crystal, space group, functional, result
hexagonal LaP₃O₉·3H₂O, P6̄, DFT-r2SCAN, field gradient Vzz (La) -4.34 ×10²¹ V/m²; field gradient's asymmetry (La) 0.00; quadrupole coupling size (La) 21.6 MHz; highest NQR line (La) 4.63 MHz; field gradient Vzz (H) 4.01 ×10²¹ V/m²; field gradient's asymmetry (H) 0.13
BaTiCuAs2, I-4m2, DFT-r2SCAN, field gradient Vzz (Ba) -5.80 ×10²¹ V/m²; field gradient's asymmetry (Ba) 0.00; quadrupole coupling size (Ba) 33.1 MHz; highest NQR line (Ba) 16.5 MHz; field gradient Vzz (Ti) -0.01 ×10²¹ V/m²; field gradient Vzz (Cu) 1.50 ×10²¹ V/m²
1T-Nb₂CS₂, P3̄m1, r2SCAN+rVV10, field gradient Vzz (Nb) -2.95 ×10²¹ V/m²; field gradient's asymmetry (Nb) 0.00; quadrupole coupling size (Nb) 22.8 MHz; highest NQR line (Nb) 3.80 MHz; field gradient Vzz (C) 0.20 ×10²¹ V/m²; field gradient's asymmetry (C) 0.00
La3FeAl3Ge2, P-62m, DFT-r2SCAN, field gradient Vzz (Al) -2.23 ×10²¹ V/m²; field gradient's asymmetry (Al) 0.10; quadrupole coupling size (Al) 7.90 MHz; highest NQR line (Al) 2.36 MHz; field gradient Vzz (Ge) -11.9 ×10²¹ V/m²; field gradient's asymmetry (Ge) 0.00
orthorhombic Al₅O₉B, Cmc2₁, DFT-r2SCAN, field gradient Vzz (B) 2.54 ×10²¹ V/m²; field gradient's asymmetry (B) 0.10; quadrupole coupling size (B) 2.50 MHz; highest NQR line (B) 1.25 MHz
monoclinic FeSr₂SbO₆, P2₁/c, r2SCAN+U, field gradient Vzz (Sr) -3.10 ×10²¹ V/m²; field gradient's asymmetry (Sr) 0.22; quadrupole coupling size (Sr) 22.8 MHz; highest NQR line (Sr) 3.79 MHz; field gradient Vzz (Fe) 0.31 ×10²¹ V/m²; field gradient's asymmetry (Fe) 0.17
trigonal CsGeVCl₆, P312, r2SCAN+U+rVV10, field gradient Vzz (Cl) -8.84 ×10²¹ V/m²; field gradient's asymmetry (Cl) 0.45; quadrupole coupling size (Cl) 17.5 MHz; highest NQR line (Cl) 9.03 MHz
monoclinic Ti₄GeSb₇, Pm, DFT-r2SCAN, field gradient Vzz (Ge) -14.3 ×10²¹ V/m²; field gradient's asymmetry (Ge) 0.19; quadrupole coupling size (Ge) 67.7 MHz; highest NQR line (Ge) 11.2 MHz
monoclinic Pd₃Hf₂, C2/m, DFT-r2SCAN, field gradient Vzz (Hf) 7.86 ×10²¹ V/m²; field gradient's asymmetry (Hf) 0.49; quadrupole coupling size (Hf) 640 MHz; highest NQR line (Hf) 134 MHz
tetragonal TiBa₄P₄, P4₂/nmc, r2SCAN+rVV10, field gradient Vzz (Ba) 4.68 ×10²¹ V/m²; field gradient's asymmetry (Ba) 0.64; quadrupole coupling size (Ba) 26.7 MHz; highest NQR line (Ba) 14.2 MHz; field gradient Vzz (Ti) 0.98 ×10²¹ V/m²; field gradient's asymmetry (Ti) 0.00
cubic InSc₂S₄, Fd3̄m, DFT-r2SCAN, field gradient Vzz (Sc) -1.10 ×10²¹ V/m²; field gradient's asymmetry (Sc) 0.00; quadrupole coupling size (Sc) 5.85 MHz; highest NQR line (Sc) 1.25 MHz; field gradient Vzz (In) 0.00 ×10²¹ V/m²; field gradient Vzz (S) 7.33 ×10²¹ V/m²
BaRuGe, P4/nmm, r2SCAN+rVV10, field gradient Vzz (Ba) -1.16 ×10²¹ V/m²; field gradient's asymmetry (Ba) 0.00; quadrupole coupling size (Ba) 6.62 MHz; highest NQR line (Ba) 3.31 MHz; field gradient Vzz (Ru) 7.47 ×10²¹ V/m²; field gradient's asymmetry (Ru) 0.00
EuNi2SiP, I4mm, DFT-r2SCAN, field gradient Vzz (Eu) -1.84 ×10²¹ V/m²; field gradient's asymmetry (Eu) 0.17; quadrupole coupling size (Eu) 40.1 MHz; highest NQR line (Eu) 12.0 MHz; field gradient Vzz (Ni) -1.07 ×10²¹ V/m²; field gradient's asymmetry (Ni) 0.04
monoclinic NaKGe₂Cl₆, C2/c, r2SCAN+rVV10, field gradient Vzz (K) -0.48 ×10²¹ V/m²; field gradient's asymmetry (K) 0.08; quadrupole coupling size (K) 0.700 MHz; highest NQR line (K) 0.350 MHz; field gradient Vzz (Na) 0.67 ×10²¹ V/m²; field gradient's asymmetry (Na) 0.86
Sn2OF2, P42/nmc, DFT-r2SCAN, field gradient Vzz (Sn) -31.3 ×10²¹ V/m²; field gradient's asymmetry (Sn) 0.27; field gradient Vzz (O) 3.62 ×10²¹ V/m²; field gradient's asymmetry (O) 0.20; quadrupole coupling size (O) 2.24 MHz; highest NQR line (O) 0.668 MHz
Cs2PbIBrCl2, I4mm, r2SCAN+rVV10, field gradient Vzz (Pb) -11.6 ×10²¹ V/m²; field gradient's asymmetry (Pb) 0.00; field gradient Vzz (I) 12.9 ×10²¹ V/m²; field gradient's asymmetry (I) 0.00; quadrupole coupling size (I) 215 MHz; highest NQR line (I) 64.5 MHz
rhombohedral RuMgLa₂O₆, R3̄, DFT-r2SCAN, field gradient Vzz (O) 5.09 ×10²¹ V/m²; field gradient's asymmetry (O) 0.24; quadrupole coupling size (O) 3.15 MHz; highest NQR line (O) 0.934 MHz
orthorhombic Ir₂RhMg, Imm2, DFT-r2SCAN, field gradient Vzz (Mg) 1.68 ×10²¹ V/m²; field gradient's asymmetry (Mg) 0.73; quadrupole coupling size (Mg) 8.07 MHz; highest NQR line (Mg) 2.23 MHz
tetragonal Ni₂WTi₃, P4/mmm, DFT-r2SCAN, field gradient Vzz (W) 26.2 ×10²¹ V/m²; field gradient's asymmetry (W) 0.00; field gradient Vzz (Ni) -1.80 ×10²¹ V/m²; field gradient's asymmetry (Ni) 0.00; quadrupole coupling size (Ni) 7.07 MHz; highest NQR line (Ni) 3.53 MHz
monoclinic ThAg₂Cs₂S₄, C2/m, r2SCAN+rVV10, field gradient Vzz (Th) 18.6 ×10²¹ V/m²; field gradient's asymmetry (Th) 0.14; quadrupole coupling size (Th) 1395 MHz; highest NQR line (Th) 417 MHz
orthorhombic TiBi₂O₅, Cmcm, DFT-r2SCAN, field gradient Vzz (Bi) -19.6 ×10²¹ V/m²; field gradient's asymmetry (Bi) 0.56; quadrupole coupling size (Bi) 200 MHz; highest NQR line (Bi) 32.5 MHz; field gradient Vzz (Ti) -2.99 ×10²¹ V/m²; field gradient's asymmetry (Ti) 0.01
triclinic Er₂CuS₂O₁₄Te₂, P1̄, r2SCAN+U, field gradient Vzz (Cu) -18.6 ×10²¹ V/m²; field gradient's asymmetry (Cu) 0.46; quadrupole coupling size (Cu) 99.0 MHz; highest NQR line (Cu) 51.2 MHz; field gradient Vzz (Te) -49.5 ×10²¹ V/m²; field gradient's asymmetry (Te) 0.19
tetragonal Ga₂V₂Ta, P4/mbm, DFT-r2SCAN, field gradient Vzz (Ta) -3.88 ×10²¹ V/m²; field gradient's asymmetry (Ta) 0.22; quadrupole coupling size (Ta) 297 MHz; highest NQR line (Ta) 63.4 MHz; field gradient Vzz (V) 2.39 ×10²¹ V/m²; field gradient's asymmetry (V) 0.72
Y3Rh9In3Si2, P-62m, DFT-r2SCAN, field gradient Vzz (Si) -1.96 ×10²¹ V/m²; field gradient's asymmetry (Si) 0.00
double perovskite TaCrCa₂O₆, -, r2SCAN+U, field gradient Vzz (Ca) -2.13 ×10²¹ V/m²; field gradient's asymmetry (Ca) 0.30; quadrupole coupling size (Ca) 2.10 MHz; highest NQR line (Ca) 0.446 MHz; field gradient Vzz (Cr) -0.31 ×10²¹ V/m²; field gradient's asymmetry (Cr) 0.40
monoclinic Au₂PdCa₈, C2/m, DFT-r2SCAN, field gradient Vzz (Pd) -3.93 ×10²¹ V/m²; field gradient's asymmetry (Pd) 0.83; quadrupole coupling size (Pd) 62.7 MHz; highest NQR line (Pd) 17.0 MHz
tetragonal Au₅Sc₄Sr, P4/mmm, DFT-r2SCAN, field gradient Vzz (Sr) -8.43 ×10²¹ V/m²; field gradient's asymmetry (Sr) 0.00; quadrupole coupling size (Sr) 62.2 MHz; highest NQR line (Sr) 10.4 MHz
Y2FeNi, Amm2, DFT-r2SCAN, field gradient Vzz (Fe) 5.79 ×10²¹ V/m²; field gradient's asymmetry (Fe) 0.72; field gradient Vzz (Ni) -3.08 ×10²¹ V/m²; field gradient's asymmetry (Ni) 0.22; quadrupole coupling size (Ni) 12.1 MHz; highest NQR line (Ni) 6.07 MHz
rhombohedral PtNi₂Sr, R3̄m, DFT-r2SCAN, field gradient Vzz (Sr) -8.38 ×10²¹ V/m²; field gradient's asymmetry (Sr) 0.00; quadrupole coupling size (Sr) 61.8 MHz; highest NQR line (Sr) 10.3 MHz; field gradient Vzz (Ni) -3.58 ×10²¹ V/m²; field gradient's asymmetry (Ni) 0.00
tetragonal PuCs₄O₅, I4, r2SCAN+U, field gradient Vzz (Cs) -12.6 ×10²¹ V/m²; field gradient's asymmetry (Cs) 0.69; quadrupole coupling size (Cs) 1.04 MHz; highest NQR line (Cs) 0.212 MHz
monoclinic C₁₀H₁₁BrO₃, Cc, r2SCAN+rVV10, field gradient Vzz (Br) 73.9 ×10²¹ V/m²; field gradient's asymmetry (Br) 0.02; quadrupole coupling size (Br) 551 MHz; highest NQR line (Br) 276 MHz
C18H13AuFP, P-1, r2SCAN+rVV10, field gradient Vzz (P) -7.02 ×10²¹ V/m²; field gradient's asymmetry (P) 0.11; field gradient Vzz (F) 26.5 ×10²¹ V/m²; field gradient's asymmetry (F) 0.18